Simulation summary

With r2SCAN+rVV10, we obtain for CaInAs [P4/nmm] a mean ε2 over 800–2500 nm (interband only, no Drude term) of 11.